Simulation summary

Calculations on Na3Ag3Sb2 (R-3m) with r²SCAN+rVV10 yield a ΔE(VB1–VB2) of 0.00 eV.

With DFT-r2SCAN, we obtain for RbAlMo₂O₈ (rubidium aluminum molybdate) (P3̄m1) a ΔE(VB1–VB2) of 0.07 eV.

With DFT-r2SCAN, we obtain for ZnTiN₂ (zinc titanium nitride) (I4̄2d) a ΔE(VB1–VB2) of 0.44 eV.

With r²SCAN+rVV10, we obtain for CHLiO₂ (C2/c) a ΔE(VB1–VB2) of 0.00 eV.

Calculations on CaSO4 (Pmn21) with DFT-r2SCAN yield a ΔE(VB1–VB2) of 0.00 eV.

With r²SCAN+rVV10, we obtain for AlGeTe₃ (P3̄1m) a ΔE(VB1–VB2) of 0.00 eV.

With DFT-r2SCAN, we obtain for Mg2ZnSe2S (Cmc21) a ΔE(VB1–VB2) of 0.00 eV.

With r²SCAN+rVV10, we obtain for Cs₂AgCuCl₄ (Fddd) a ΔE(VB1–VB2) of 0.00 eV.

Calculations on Tl₃DyAc₂Te₆ (C2/m) with r²SCAN+rVV10 yield a ΔE(VB1–VB2) of 0.83 eV.

With DFT-r2SCAN, we obtain for Zn4Si2O7(OH)2 (Cm) a ΔE(VB1–VB2) of 0.00 eV.

With r²SCAN+rVV10, we obtain for RbInSnAs2 (C2/m) a ΔE(VB1–VB2) of 0.98 eV.

Calculations on Ag₈SnTe₆ (Pmn2₁) with r²SCAN+rVV10 yield a ΔE(VB1–VB2) of 0.03 eV.

With DFT-r2SCAN, we obtain for K2TlRhF6 (Fm-3m) a ΔE(VB1–VB2) of 0.00 eV.

Calculations on Al₅P₃S₃ (Pmm2) with DFT-r2SCAN yield a ΔE(VB1–VB2) of 0.31 eV.

With r²SCAN+rVV10, we obtain for CsRb₂PaS₄ (C2/m) a ΔE(VB1–VB2) of 0.16 eV.

With DFT-r2SCAN, we obtain for LiSr₂SiO₄F (P2₁/m) a ΔE(VB1–VB2) of 0.05 eV.